Calculated properties

When CaGeBr<sub>4</sub> (space group No. 166) is calculated with r2SCAN+rVV10, the unit cell volume (hexagonal axes, Z = 6) is 1102 Å³.
We ran r2SCAN meta-GGA on intermetallic NbRh<sub>3</sub> (space group No. 221) and found that its cell volume V is 57.84 Å³, its number of formula units Z is 1 and its volume per atom is 14.46 Å³.
When PtSe2 (space group Pnnm) is calculated with r2SCAN meta-GGA, the cell volume (6 atoms) is 126.0 Å³.
When the cadmium beryllium selenide CdBeSe<sub>2</sub> (space group No. 122) is calculated with r2SCAN+rVV10, the cell volume is 350.2 Å³ and the number of atoms in the cell is 16.
When C<sub>4</sub>Cl<sub>4</sub>S<sub>3</sub> (space group No. 2) is calculated with r2SCAN+D3(BJ), the unit cell volume is 456.1 Å³ and the number of formula units Z is 2.
We ran r2SCAN meta-GGA on PB<sub>3</sub>O<sub>6</sub> (space group No. 5) and found that its unit cell volume is 205.3 Å³ and its number of formula units Z is 2.
When NaSbTe<sub>2</sub> (space group No. 166) is calculated with r2SCAN+rVV10, the unit cell volume (hexagonal axes, 12 atoms) is 372.1 Å³ and the volume per atom is 31.01 Å³.
When A15 V3Au (space group Pm-3n) is calculated with MACE-MPA-0 (machine-learned potential), the unit cell volume is 116.9 Å³, the number of atoms in the cell is 8 and the volume per atom is 14.61 Å³.
When the thallium bismuth scandium sulfide Tl<sub>3</sub>Bi<sub>2</sub>ScS<sub>6</sub> (space group No. 12) is calculated with r2SCAN+rVV10, the conventional cell volume (Z = 2) is 611.8 Å³ and the volume per atom is 25.49 Å³.
We ran PBE+D4 on RbLi2Sb (space group Fm-3m, #225) and found that its volume of the unit cell (Z = 4) is 397.9 Å³ and its volume per atom is 24.87 Å³.
We ran r2SCAN+rVV10 on intermetallic NbIr (space group No. 123) and found that its unit cell volume (2 atoms) is 31.42 Å³.
We ran r2SCAN meta-GGA on the yttrium indium tungsten nitride YInW<sub>2</sub>N<sub>6</sub> (space group No. 15) and found that its unit cell volume is 580.8 Å³ and its number of atoms in the cell is 40.
We ran WC on intermetallic HfIrIn<sub>5</sub> (space group No. 123) and found that its unit-cell volume is 149.4 Å³ and its number of atoms in the cell is 7.
When rock salt TiC (space group No. 225) is calculated with rSCAN, the unit-cell volume is 80.81 Å³ and the number of formula units Z is 4.
When the lanthanum copper antimonide LaCuSb<sub>2</sub> (space group No. 129) is calculated with PBE+D3, the volume of the conventional unit cell (8 atoms) is 198.5 Å³.
We ran DFT-LDA on Ga<sub>6</sub>N<sub>3</sub>AsP<sub>2</sub> (space group No. 157) and found that its volume of the conventional unit cell is 185.7 Å³ and its number of formula units Z is 1.
When WMoS3Se (space group P3m1) is calculated with PBE+D3(BJ), the conventional cell volume is 107.4 Å³ and the number of atoms in the cell is 6.
When intermetallic Hf<sub>3</sub>Nb<sub>3</sub>Pd<sub>4</sub>Al<sub>6</sub> (space group No. 38) is calculated with PET-OMAD-S (machine-learned potential), the volume of the conventional unit cell is 550.4 Å³ and the number of formula units Z is 2.
When the thallium lead fluoride Tl<sub>2</sub>PbF<sub>4</sub> (space group No. 139) is calculated with r2SCAN+rVV10, the unit cell volume (14 atoms) is 275.8 Å³ and the volume per atom is 19.70 Å³.
We ran DFT (PBEsol) on perovskite RbMnF<sub>3</sub> (remark: not the ground state) and found that its unit-cell volume is 76.20 Å³ and its number of formula units Z is 1.
We ran DFT (PBEsol) on BaMoAsO6 (space group P312) (remark: doubtful) and found that its unit cell volume (9 atoms) is 129.9 Å³.
We ran DFT (PBEsol) on the cobalt nickel silicide CoNi<sub>2</sub>Si<sub>6</sub> (space group No. 164) and found that its cell volume V (9 atoms) is 114.5 Å³.
When YPaAs3 (space group P4/nmm) is calculated with r2SCAN meta-GGA, the conventional cell volume (Z = 2) is 229.1 Å³.
When the titanium tungsten oxide TiWO<sub>5</sub> (space group No. 31) is calculated with DFT (PBE), the cell volume (Z = 2) is 188.5 Å³.